First-principles data

[PBEsol+DMFT] PtMo2Se2Te4 [P-6m2]: Sommerfeld parameter γ = 8.784 mJ/(mol K²)